Computed values

HfTiMnIr (space group P4mm) by DFT (PBEsol) => conventional cell volume (Z = 1) 59.18 Å³
Cs3AuGe4 (space group Pmmn) by DFT (r2SCAN) => volume of the conventional unit cell 589.3 Å³, number of formula units Z 2, volume per atom 36.83 Å³
ZrGa2F8 (space group C2/m) by DFT (r2SCAN) => cell volume V 307.8 Å³, number of formula units Z 2
Tm$_2$Pt$_4$CdIn (space group P4/mmm) by DFT (PBE) => volume of the unit cell 153.2 Å³, number of formula units Z 1
InGa$_5$P$_6$ (space group R3) by GFN1-xTB (tight binding) => cell volume (hexagonal axes, Z = 3) 824.3 Å³, volume per atom 22.90 Å³
TiBiMn$_2$O$_6$ (space group R3) by DFT (PBEsol) => unit cell volume (hexagonal axes) 344.4 Å³, number of formula units Z 3, volume per atom 11.48 Å³
Sr$_2$MnMoO$_6$ (space group I4/mmm) by DFT (r2SCAN) => conventional cell volume (Z = 2) 245.0 Å³
ScIr$_5$ (space group Cmmm) by DFT (r2SCAN) => cell volume 177.7 Å³, number of formula units Z 2